Calculated properties

Compound, Symmetry, Case, Functional, Remark, net magnetic moment μ [Bohr magnetons per atom]
ordered Ni5Si0.5Ge0.5, #2, -, PBEsol, -, 0.1
Sr4BeSb2Te2, P42/mmc, -, r²SCAN+rVV10, -, 0.0
PtNiTi2, #123, -, r2SCAN, -, 0.0
Am6YO12, #148, -, r2SCAN, -, 1.7
NbSbO4, #33, -, r²SCANh, -, 0.0
SnTe, R3m, -, r²SCAN+rVV10, -, 0.0
ZrTi2Fe3, P4/mmm, -, r2SCAN, -, 0.4
VMnSe3F, #1, -, r²SCAN+rVV10, the magnetic order is undecided, 0.7
beta-pyrochlore W2CsO6, -, -, PBEsol, -, 0.1
Y3P2Te, P-3m1, -, r2SCAN, -, 0.0
ordered Fe2CoSi0.5Ge0.5, #115, +2.25% shear strain between [001] and [100], optPBE-vdW, -, 1.2
Be2Cs3Cl8, #166, -, r²SCAN+rVV10, -, 0.1
Pd3FePt4, P4/mmm, -, PBEsol, -, 0.5
CrSrKCl6, #163, -, r²SCAN+U+rVV10, -, 0.3
V3MgK2F12, #12, -, r²SCAN+U, -, 0.4
CoYSb2, #129, -, optB88-vdW, -, 0.2
W2Mg4O9, #15, -, r²SCAN+U, -, 0.1
TmSiO, #186, -, r2SCAN, 4f moments left out, 0.0
AuBaF4, #140, -, r2SCAN, -, 0.0
ZrCoRbS3, #11, -, r2SCAN, -, 0.0
GeVF4, #31, -, r²SCAN+U, -, 0.5
RaMnP2O8, #12, -, r²SCAN+U, -, 0.0
SrTiAsF, P4/nmm, -, r2SCAN, -, 0.4
Ir2NiCo, #8, -, r2SCAN, -, 0.0